Simulation summary

According to r²SCAN+rVV10, TaAu₃ (P4/mmm) has a unit cell volume of 69.23 Å³ and a number of formula units Z of 1.
At the hybrid DFT (HSE06) level, NbZn₂Co (P4/mmm) shows a cell volume V of 55.65 Å³, a number of atoms in the cell of 4 and a volume per atom of 13.91 Å³.
At the DFT-PBEsol level, YBiS3 (P21/m) shows a unit cell volume of 233.4 Å³, a number of formula units Z of 2 and a volume per atom of 23.34 Å³.
At the PBEsol+D3(BJ) level, PbO (Fm3̄m) shows a volume of the unit cell of 134.7 Å³, a number of atoms in the cell of 8 and a volume per atom of 16.83 Å³.
At the DFT (r2SCAN) level, CaMg₃Pt (P2₁/m) shows a volume of the unit cell (10 atoms) of 230.0 Å³.
At the DFT-PBEsol level, Na₃AgF₃Br (Pm3̄m) shows a unit-cell volume of 135.8 Å³ and a number of formula units Z of 1.
At the SevenNet-0 (machine-learned potential) level, IrNi3Si4 (Pm) shows a volume of the conventional unit cell (8 atoms) of 102.2 Å³.
At the r²SCAN+SOC level, TiMo4AlC2 (P-6m2) shows a cell volume (Z = 1) of 107.9 Å³.
At the DFT (r2SCAN) level, SrLaGaGe (Amm2) shows a cell volume V (8 atoms) of 227.8 Å³.
At the HSEsol level, VMoIrCu (Pmmm) shows a volume of the conventional unit cell (4 atoms) of 52.49 Å³.
According to PET-OMAD-S (machine-learned potential), BSi₂P (I4̄2d) has a volume of the conventional unit cell of 240.7 Å³, a number of formula units Z of 4 and a volume per atom of 15.04 Å³.
According to DFT (r2SCAN), Ra2CePaO6 (C2/m) has a volume of the unit cell of 365.0 Å³ and a number of atoms in the cell of 20.
According to r²SCANh, Bi8Ga16MoS31 (P1) has a unit cell volume of 1377 Å³, a number of formula units Z of 1 and a volume per atom of 24.59 Å³.
At the SevenNet-l3i5 (machine-learned potential) level, CuBiBr₄ (Cmmm) (remark: doubtful: it relaxed to a cell whose proportions differ from the given one's by over 8%) shows a volume of the conventional unit cell (Z = 2) of 425.1 Å³ and a volume per atom of 35.43 Å³.
According to vdW-DF3-opt2, A15 Nb₃Al (Pm3̄n) has a unit cell volume (8 atoms) of 137.8 Å³.
According to r²SCAN+rVV10, diamond-cubic Ge (Fd-3m) has a volume of the conventional unit cell (8 atoms) of 180.6 Å³.
According to DFT (r2SCAN), Cs₃RbCr₂O₈ (P3̄m1) has a volume of the unit cell of 294.7 Å³ and a number of formula units Z of 1.
According to DFT (r2SCAN), LaDyO3 (Pnma) has a cell volume of 305.4 Å³ and a number of formula units Z of 4.
According to DFT (r2SCAN), Ga₂O(PO₄) (P1̄) has a conventional cell volume of 170.2 Å³, a number of formula units Z of 2 and a volume per atom of 10.64 Å³.
According to DFT (r2SCAN), Cs₂SnIClBr₂ (Pm) has a unit cell volume of 329.1 Å³ and a number of formula units Z of 1.
According to r²SCAN+rVV10, ThCuBi (P6₃/mmc) has a conventional cell volume of 145.7 Å³ and a number of formula units Z of 2.
At the MACE-MPA-0 (machine-learned potential) level, Cu₂ZnGaTe₄ (Aem2) shows a unit cell volume (Z = 4) of 903.3 Å³ and a volume per atom of 28.23 Å³.
According to r²SCAN+U, KSrCoF6 (C2/m) has a unit cell volume (36 atoms) of 492.5 Å³.
At the DFT (r2SCAN) level, TaPt₂ (Cmcm) shows a unit cell volume of 193.4 Å³ and a number of atoms in the cell of 12.